DFT results

- CsCl-type MgRh in Pm-3m: PBEsol, quasi-harmonic to first order average linear thermal expansion coefficient at 300 K (PBEsol) 12.4 ppm/°C, mean linear CTE (300–1000 K, PBEsol) 13.4 ppm/°C, average Grüneisen parameter at 300 K (PBEsol) 1.77, PBEsol thermal pressure coefficient at 300 K 4.62 MPa/K
- ScHS in P6̄m2: r²SCAN+D4 minimum VB1–VB2 splitting over states near the VBM 1.70 eV, minimum eigenvalue of the hole effective-mass tensor 0.12 m_0, largest principal effective mass of holes 0.93 m_0, splitting between the top two valence bands at the VBM 1.78 eV
- LiNiMnO₄ in Imma: r²SCAN+U maximum local moment m_max 2.64 μB, magnetization 0.70 T
- O3-NaRhO2 in R-3m: MS2 conduction-band effective mass 0.83 m_0